When orthorhombic Ga$_{2}$In$_{2}$Sc$_{4}$SrBa (space group Amm2, #38) is calculated with r²SCAN+rVV10+SOC, the unit-cell volume (20 atoms) is 555.5 Å³ and the volume per atom is 27.77 Å³. When orthorhombic ZrHf$_{2}$N$_{4}$ (space group Cmcm, #63) is calculated with PET-OMAD-S (machine-learned potential), the unit cell volume is 328.1 Å³ and the number of formula units Z is 4. We ran DFT (r2SCAN) on triclinic Ga$_{2}$ZnMg$_{3}$P$_{2}$N$_{8}$ (space group P1, #1) and found that its unit cell volume (16 atoms) is 174.1 Å³. We ran DFT (r2SCAN) on HfTiPd4 (space group P4/mmm) and found that its volume of the conventional unit cell (6 atoms) is 96.30 Å³.